Calculated properties

We ran HSE06 on NaBaAgSnSe$_{4}$ [#82] and found that its computed smallest direct band-gap energy E$_{g}$,dir is 2.13 eV, its computed E$_{g}$ (with SOC) is 1.67 eV and its computed minimum direct band gap with spin-orbit coupling is 2.10 eV.
When Ca$_{3}$La$_{2}$Ru$_{2}$ [#12] is calculated with r2SCAN, the mean Ca Bader volume is 20.8 Å3, the mean La Bader volume is 33.1 Å3 and the mean Ru Bader volume is 41.0 Å3.
When Nb(110) on top of CaZrO$_{3}$(001) is calculated with r²SCAN+rVV10 (remark: this method failed a lab check: a work of adhesion's change between two substrates), the ideal work of separation (W$_{sep}$) is 2.03 J/m², the work of adhesion W$_{ad}$ (at most 2γ_metal) is 2.03 J/m² and the θ$_{c}$ is 100 deg.
When CaLa$_{2}$YRu [#123] is calculated with MACE-MPA-0 (machine-learned potential), the lowest ω$_{opt}$(Γ) (< 0 if imaginary) is 26.18 1/cm.
We ran LDA on a (0001)-oriented surface of Sc$_{2}$Te$_{3}$ [#167] (slab thickness = 9.9 Å) and found that its surface electron affinity (EA) is 4.9 eV.
When TbFeO3 [Pnma] is calculated with PBE0 (remark: in its own antiferromagnetic order; 4f moments left out), the magnetization M is 0.0 μ_B/atom.
When Hf3TiZr4N2 [Fmmm] is calculated with r2SCAN, the E$_{f}$ is -0.8 eV atom⁻¹.
We ran r2SCAN on BCN [#10] and found that its ρ is 3.49 g/cm3 and its formation energy with respect to competing phases is 239 meV per atom. Experimentally, BCN (hexagonal) has a density of 2.257 g/cm³ (powder, X-ray density, sample 1 of 3, X-ray diffraction).
We ran r²SCAN+rVV10 with HSE06 band edges on F on Se's site in SiSe2 [I-42d] (in the growth that favours it most) and found that its formation energy (charge +1, Fermi level at VBM) is 0.27 eV, its formation energy (charge 0, Fermi level at VBM) is 1.65 eV and its formation energy (charge -1, Fermi level at VBM) is 3.60 eV.
When CuSO$_{4}$ [#11] is calculated with r²SCAN+U+rVV10, the Néel transition temperature is 10 K, the mean-field transition temperature T$_{MF}$ is 20 K, the Weiss constant θ is -15 K, the spin-wave bandwidth is 11 meV, the fastest spin-wave speed is 5.1 km s⁻¹ and the lowest magnon velocity is 1.9 km s⁻¹. As measured, CuSO4 (Pnma) has a Néel temperature of 34.5 K and a Curie-Weiss temperature of -72 K (magnetic susceptibility).
When CsCrP$_{2}$O$_{7}$ [#14] (600 K) is calculated with r²SCAN+U, the lattice thermal conductivity along the a axis within a single 100 nm grain is 1.1 W/(m K), the single-grain lattice thermal conductivity κ$_{l}$ (b axis, 100 nm grain) is 0.99 W/(m K) and the single-grain lattice thermal conductivity κ$_{l}$ (c axis, 100 nm grain) is 1.3 W/(m K).
When In3AlSb4 [P-43m] is calculated with r²SCAN + SOC (remark: The undoped crystal's own electrons and holes change the coefficient by 10 μV/K or more up to 10¹⁸ per cm³ at 600 K and up to 10¹⁹ at 900 K, and the second set's often at heavier doping and lower temperature too. Those values, of which some even have their sign reversed, hang on the gap, and on giving electrons and holes the same relaxation time. r2SCAN usually makes a gap too narrow. HSE06 gives these bands a gap of 0.60 eV), the intrinsic electron or hole concentration at 300 K is 7.2e+14 cm⁻³, the intrinsic electron or hole concentration at 600 K is 1e+17 cm⁻³ and the intrinsic electron or hole concentration at 900 K is 8.9e+17 cm⁻³.